Simulation summary

La1 O24 Sc2 Sr7 V6 (C2/m), double counting: following, bands: r2scan, kelvin: 600
functional: r²SCAN+DMFT at 600 K
share of the density of states projected onto magnetic ions at the poorer gap edge in dynamical mean-field theory (0 if there is no gap or a wide band sets it): 0.00 %

Co1 La8 Rh2 (C2/m)
functional: r2SCAN meta-GGA
magnetisation μ0M: 0.020 T
Fermi-level spin polarization: -16 %